Crystal	Symmetry	Theory	Net moment [μB per atom]
Cs2Te2	Cmmm	r²SCAN+rVV10	0.00